At the r2SCAN and r2SCAN+rVV10 level, Cs2GeCl6 [Fm-3m] shows a static dielectric constant κ of 5.0. According to DFT-r2SCAN, Ca2Au2Ga [Immm] has a 11 component of the elastic stiffness tensor in Voigt notation of 100 GPa, a 12 component of the elastic stiffness tensor in Voigt notation of 75.6 GPa, a 13 component of the elastic stiffness tensor in Voigt notation of 43.5 GPa, a 22 component of the elastic stiffness tensor in Voigt notation of 75.1 GPa, a 23 component of the elastic stiffness tensor in Voigt notation of 43.5 GPa and a 33 component of the elastic stiffness tensor in Voigt notation of 84.8 GPa. At the r2SCAN+rVV10 level, Y<sub>6</sub>AsTe<sub>5</sub> [C2/m] shows a DOS at the Fermi level (SOC included) of 0.47 per eV per atom. At the DFT-r2SCAN level, a (20-1)-oriented surface of Ba<sub>2</sub>Cd(BO<sub>3</sub>)<sub>2</sub> [C2/m] (outermost layer O, subsurface B) shows a Δz of surface O (positive away from the slab center) of -0.10 Å.